First-principles data

Compound	Space group	Theory	Result	experiment
Ag2Se	P212121	DFT-PBEsol	lowest optical phonon frequency at Γ (imaginary shown as negative) 30.75 cm^-1; αV/3 (300 K) 18.75 ×10⁻⁶ K⁻¹; Grüneisen γ(300 K) 1.800; constant-pressure heat capacity at 300 K 75.33 J/(mol K); entropy at 298.15 K 142.80 J/(mol K)	linear thermal expansion coefficient 35.4 10⁻⁶/K (α, orthorhombic, 298 K), heat capacity 81.76 J/(mol K) (298 K), standard entropy 150.78 J/(mol K)
B-Nb2O5	C2/c	DFT-r2SCAN	CV,m at 50 K 14.0 J/(mol K); CV,m at 100 K 49.0 J/(mol K); CV,m at 200 K 102.2 J/(mol K); CV,m at 298 K 130.2 J/(mol K); CV,m at 600 K 160.3 J/(mol K); CV,m at 1000 K 168.7 J/(mol K)	Nb2O5 (phase not stated): heat capacity 132.1 J/(mol K) (298 K)